DFT results

Calculations on WTiSiGe3 (C2, No. 5) with hybrid DFT (HSE06) yield a cell volume V of 179.5 Å³, a number of atoms in the cell of 12 and a volume per atom of 14.96 Å³.
Calculations on In2Se (I4/mmm) with DFT (r2SCAN) (remark: doubtful: it relaxed to a cell whose proportions differ from the given one's by over 8%) yield a conventional cell volume (Z = 2) of 189.8 Å³.
With DFT (r2SCAN), we obtain for V4CrMo4 (C2/m, No. 12) a unit-cell volume (Z = 2) of 253.5 Å³.
Calculations on Zn3MnVN4 (P2, No. 3) with DFT (r2SCAN) yield a volume of the conventional unit cell of 824.4 Å³, a number of formula units Z of 8 and a volume per atom of 11.45 Å³.
With DFT (r2SCAN), we obtain for AgCuSn (I4mm) a unit cell volume of 106.6 Å³ and a number of formula units Z of 2.
Calculations on CuGaC4P4 (P-43m, No. 215) with r2SCAN+D3(BJ)-ATM yield a volume of the unit cell of 290.1 Å³, a number of formula units Z of 1 and a volume per atom of 29.01 Å³.
With TPSS, we obtain for LiPtAgGa (F-43m) a cell volume of 242.1 Å³ and a number of formula units Z of 4.
Calculations on ScGeSbTe4 (P2, No. 3) with DFT (PBEsol) yield a volume of the conventional unit cell of 410.1 Å³ and a number of formula units Z of 2.
Calculations on PdRuIrNiSi8 (P2/m, No. 10) with PET-OMat-S (machine-learned potential) yield a volume of the conventional unit cell (12 atoms) of 181.1 Å³ and a volume per atom of 15.09 Å³.
Calculations on Y5PAs4 (Immm, No. 71) with DFT (r2SCAN) yield a cell volume (20 atoms) of 486.7 Å³.
With DFT (PBEsol), we obtain for InAl2B2BiSb4 (Imm2, No. 44) a unit cell volume of 502.6 Å³ and a number of formula units Z of 2.
Calculations on B-Nb2O5 with hybrid DFT (HSE06) yield a cell volume of 337.1 Å³, a number of atoms in the cell of 28 and a volume per atom of 12.04 Å³.
Calculations on Mg2STe (P3m1) with PW91 yield a cell volume of 113.2 Å³ and a number of formula units Z of 1.
Calculations on Sr4GeO3 (Cmcm, No. 63) with DFT (r2SCAN) yield a conventional cell volume (Z = 4) of 647.0 Å³.
With r2SCAN+rVV10, we obtain for BeZn2SnP2Te2 (P-4m2, No. 115) a unit cell volume of 189.3 Å³, a number of formula units Z of 1 and a volume per atom of 23.66 Å³.
With DFT (PBE), we obtain for Li3Ge (P6_3/mmc, No. 194) a volume of the unit cell (Z = 2) of 136.9 Å³.